Simulation summary

cotunnite-type manganous fluoride (Pnma)
functional: r2SCAN+U
B/G: 2.88
longitudinal wave velocity: 5.09 km/s
transverse sound velocity: 2.48 km/s
Debye-averaged speed of sound: 2.78 km/s
θD: 375 K
minimum lattice thermal conductivity: 1.1 W/m·K
experiment: MnF2 (rutile type, P42/mnm): Debye temperature = 367 K (derived from elastic constants); MnF2 (rutile, P42/mnm): longitudinal speed of sound = 5.738 km/s (298 K, isotropic Hill average from single-crystal elastic constants, resonance), transverse speed of sound = 2.76 km/s (polycrystal)

Cr2V5W5 (C2/m)
functional: r²SCAN
avg. Bader charge (V): 0.68 e
avg. Bader charge (W): -0.71 e
avg. Bader charge (Cr): 0.07 e

Cr2PtTe6 (P-31m)
functional: r2SCAN+rVV10
plasma frequency ωp: 3.00 eV
vF,rms: 4.59 ×10⁵ m/s
product of electrical resistivity ρ and carrier mean free path λ: 26.5 ×10⁻¹⁶ Ω m²
min. plasma freq.: 2.10 eV
max. plasma freq.: 3.36 eV
figure of merit ρλ along the optimal transport axis: 21.0 ×10⁻¹⁶ Ω m²

TaNbC2 (P4/mmm)
functional: r²SCAN
intrinsic resistivity at 300 K: 22.0 μΩ-cm

AgGaO4Pt (Imma), (110)-oriented surface, terminated by half a plane of Ag over 2 O
functional: r²SCAN
surface energy per unit area: 1.17 J/m2

LaO4Sc2 (Cmcm)
functional: r²SCAN
⟨V_Bader⟩(La): 17.7 Å³
⟨V_Bader⟩(Sc): 9.0 Å³
⟨V_Bader⟩(O): 13.3 Å³

CuLaO8W2 (P-1)
functional: GW (G₀W₀@r2SCAN)
Z_VBM: 0.63
quasi-particle pole strength at the conduction band bottom: 0.76

Hf3TaCN3 (Immm)
functional: r²SCAN
calculated E_gap: 0.00 eV